Simulation summary

compound & theory & remark & S_vib at T = 300 K [k_B per atom] & zero-point energy [meV atom⁻¹] \\
\hline
amorphous Si61Al15Mg13B11 oxynitride with 61% N & r2SCAN+rVV10 & a learned potential made the glass & 1.42 & 106 \\
a-Y14.7Zr13.6Hf7.5O64.2 & r2SCAN+rVV10 & a learned potential made the glass & 2.44 & 64.2 \\
CoZr amorphous alloy (atomic ratio Co:Zr = 89:11) & r2SCAN & a learned potential made the glass; some cells are partly ordered & 3.72 & 34.7 \\
amorphous Ta57Zr43 oxide & r2SCAN+rVV10 & a learned potential made the glass & 2.37 & 70.5 \\
a-SiBOH (atomic ratio Si:B:O:H = 22:56:8:14, mass density 1.694 g cm⁻³) & r2SCAN+rVV10 & a learned potential made the glass & 1.35 & 123 \\
a-SbTe & r2SCAN+rVV10 & a learned potential made the glass & 6.09 & 16.8 \\
amorphous Si oxynitride with 19% N & r2SCAN+rVV10 & a learned potential made the glass & 1.53 & 106 \\
a-B17.4Si14.2P3.9O64.4 & r2SCAN+rVV10 & a learned potential made the glass & 1.65 & 117 \\
a-SiC:H (5 at.% Si, 84 at.% C and 11 at.% H, mass density 2.723 g cm⁻³) & r2SCAN+rVV10 & a learned potential made the glass & 0.597 & 177 \\
amorphous Ge43S40Te17 & r2SCAN+rVV10 & a learned potential made the glass & 4.34 & 33.2 \\
amorphous In38Zn36Ga26 oxide & r2SCAN+rVV10 & a learned potential made the glass & 2.66 & 61.9 \\
amorphous Fe55Co22B13Mo10 & r2SCAN & a learned potential made the glass & 3.31 & 43.5 \\